Calculated properties

| Compound | Symmetry | Theory | Result |
|---|---|---|---|
| Hg3Te2IBr | C2/m | r2SCAN with spin–orbit coupling | valence spin splitting 0.00 meV; valence spin splitting coefficient α 0.00 eV Å; conduction spin splitting 0.00 meV; conduction spin splitting coefficient α 0.00 eV Å |
| MgRb2GeTe4 | I-42m | r2SCAN with spin–orbit coupling | valence spin splitting 0.00 meV; conduction spin splitting 0.00 meV; conduction spin splitting coefficient α 0.07 eV Å |